First-principles data

We ran r²SCAN on Co2NiCu in P21/m and found that its unit cell volume (8 atoms) is 87.09 Å³.